Calculated properties

compound; symmetry; functional; volume [Å³ per atom]
Rb2LiSbF6; Fm-3m; r2SCAN; 15.8
Li3Rh2PuS6; C2/m; r2SCAN; 17.1